DFT results

crystal, space group, case, theory, result
ZnSe2O5, "Pbcn, No. 60", -, r2SCAN, 1D u_rms(Zn) at 298 K 0.095 Å; 1D u_rms(Se) at 298 K 0.087 Å; 1D u_rms(O) at 298 K 0.112 Å
Nb4C2SeSTe2, "Cm, No. 8", "under biaxial strain of +1.5% in the (100) plane, other dimensions fixed", vdW-DF-cx, theoretical E_g 0.00 eV
MnRh6SiAs3, P-6m2, -, r2SCAN, elastic shear modulus 64.7 GPa; tensile modulus 175 GPa; Poisson's ratio σ 0.36; calculated density 9.49 g/cm^3; K 202 GPa; A_U 0.13
(C10H6)(C8H4N2), "P-1, No. 2", -, r2SCAN+rVV10, hole effective mass along a direction 2° from [101] 1.9 m_e; hole effective mass along a direction 14° from [1−1−1] 36 m_e